Calculations on MnFe₇ [I4/mmm, no. 139] with PBEsol yield a theoretical band gap of 0.0 eV. Calculations on Ti₃Sn₅ [Pmmm, no. 47] (using the Ti₃In₅ cell parameters) with AM05 yield a density of states within about 0.2 eV of the Fermi level of 0.871 states/eV per atom. With PBEsol, we obtain for Mn₂InAl [P4/mmm, no. 123] a density of states within about 0.2 eV of the Fermi level of 0.419 states/eV per atom, a mean Fermi velocity of 4.266 10⁵ m/s, a spin polarisation near the Fermi level of -21.69 %, a shear modulus (Hill average) of 76.19 GPa, a Young's modulus (Hill average) of 191.7 GPa and an elastic constant C11 of 269.9 GPa. With r2SCAN, we obtain for Pt₂ZnSi₂ [C2/m, no. 12] a plasma frequency of 4.44 eV, a rms Fermi velocity of 6.72 ×10⁵ m/s, a resistivity times mean free path of 17.7 ×10⁻¹⁶ Ω m², a lowest plasma frequency of 4.04 eV, a highest plasma frequency of 4.76 eV and a resistivity times mean free path along best axis of 15.5 ×10⁻¹⁶ Ω m².